{"formula": "TlRuS2O8", "sg": "R-3, rhombohedral", "xc": "DFT-r2SCAN", "conventional cell volume (hexagonal axes) [Å³]": 499.3, "number of atoms in the cell": 36, "volume per atom [Å³]": 13.87}
{"formula": "Cu2InBS4", "sg": "I-4", "xc": "DFT-r2SCAN", "conventional cell volume (16 atoms) [Å³]": 279.4, "volume per atom [Å³]": 17.46}
{"formula": "Sr7Mn4O13", "sg": "P21/c", "xc": "r2SCAN+U", "conventional cell volume (Z = 2) [Å³]": 676.8}
{"formula": "Ti8C2N", "sg": "C2/m", "xc": "DFT-r2SCAN", "conventional cell volume (Z = 2) [Å³]": 306.1, "volume per atom [Å³]": 13.92}
{"formula": "AlCuRu", "sg": "F-43m, cubic", "xc": "MS2", "conventional cell volume (Z = 4) [Å³]": 175.7, "volume per atom [Å³]": 14.65}
{"formula": "VHf2SSe5", "sg": "Cm", "xc": "rev-vdW-DF2", "conventional cell volume (Z = 2) [Å³]": 407.7}
{"formula": "DyAgSb2", "sg": "P4/nmm", "xc": "DFT-r2SCAN", "conventional cell volume (8 atoms) [Å³]": 198.2}
{"formula": "Mn4BaO8", "sg": "I4/m, tetragonal", "xc": "DFT-r2SCAN", "conventional cell volume (Z = 2) [Å³]": 283.7, "volume per atom [Å³]": 10.91}
{"formula": "Ta2Ti2O9", "sg": "Cmcm, orthorhombic", "xc": "DFT-r2SCAN", "conventional cell volume (52 atoms) [Å³]": 669.8, "volume per atom [Å³]": 12.88}
{"formula": "alpha-GeSe", "sg": "Pnma", "xc": "r2SCAN-L", "conventional cell volume [Å³]": 197.7, "number of atoms in the cell": 8, "volume per atom [Å³]": 24.71}
{"formula": "Ca6S5", "sg": "C2/m, monoclinic", "xc": "DFT-PBEsol", "conventional cell volume (Z = 2) [Å³]": 533.2}
{"formula": "Pd", "xc": "DFT-PBEsol", "conventional cell volume (4 atoms) [Å³]": 58.11}